Crystal  Symmetry  Theory  Hole mass (along a) [m_e]  Hole mass (along b) [m_e]  Hole mass (along c) [m_e]
Ag2HgSiSe2S2  Fmm2  r2SCAN meta-GGA  0.40  1.0  9.8